Simulation summary

formula  symmetry  theory  result
LaTaCo  P4/nmm, #129  r2SCAN  states at the Fermi level 0.79 per eV per atom
V5Mn4Pd  P4/mmm, #123  r2SCAN  nearest neighbours (V–Mn) 2.57 Å; nearest neighbours (V–Pd) 2.72 Å